Calculated properties

When orthorhombic Ba₂La₃Cr₃Ti₂O₁₅ (Cmmm, No. 65) is calculated with HSE, the sizes of the largest moments within atomic spheres (Cr) is 2.37 μB.